Task: estimate the BEEF-vdW result for Au5 Ca1 Mg1 (I-4m2, #119).
Answer: unit cell volume 290.4 Å³, number of atoms in the cell 14 and volume per atom 20.74 Å³